DFT results

Ta2Ag (I4/mcm)
functional: PBE
unit cell volume: 219.3 Å³
number of formula units Z: 4

orthorhombic Be2Pd (#62)
functional: r2SCAN
unit cell volume (Z = 4): 122.3 Å³

Ga2Al2BAs5 (R3m)
functional: PBEsol
unit cell volume (hexagonal axes, Z = 3): 627.9 Å³

rhombohedral Al3CuNbTi (#160)
functional: PBEsol
unit cell volume (hexagonal axes, 18 atoms): 267.5 Å³
volume per atom: 14.86 Å³

Ga3P2N (P3m1)
functional: PET-OMAD-S (machine-learned potential)
unit cell volume (Z = 1): 102.2 Å³

tetragonal CsH4PdRb (#118)
functional: PBEsol
unit cell volume (Z = 2): 306.4 Å³

rhombohedral AlO3Sb (#160)
functional: vdW-DF3-opt2
unit cell volume (hexagonal axes, Z = 3): 171.6 Å³
volume per atom: 11.44 Å³

hexagonal Co6CrV (#187)
functional: PBEsol
unit cell volume: 81.81 Å³
number of formula units Z: 1

ZrTiPbO2 (Cmcm)
functional: HSE12s
remark: doubtful: the cell isn't fully relaxed
unit cell volume: 318.4 Å³
number of formula units Z: 4

tetragonal AlGaSe5 (#82)
functional: LDA
unit cell volume: 325.8 Å³
number of formula units Z: 2
volume per atom: 23.27 Å³

K2Si4O9 (P63/m)
functional: PBE0
unit cell volume (Z = 2): 363.6 Å³

monoclinic Li2Ca5(CO3)6·2H2O (#7)
functional: HSE06+D3
unit cell volume (74 atoms): 805.1 Å³

trigonal Al8P3Sb5 (#156)
functional: r2SCAN
unit cell volume: 414.8 Å³
number of formula units Z: 1

hexagonal Cl3KZr (#194)
functional: PBEsol
unit cell volume: 253.6 Å³
number of formula units Z: 2

PdPb2 (I4/mcm)
functional: PBE+D3
unit cell volume: 278.8 Å³
number of atoms in the cell: 12
volume per atom: 23.23 Å³

orthorhombic O4SiTi (#65)
functional: PBE
unit cell volume: 112.3 Å³
number of formula units Z: 2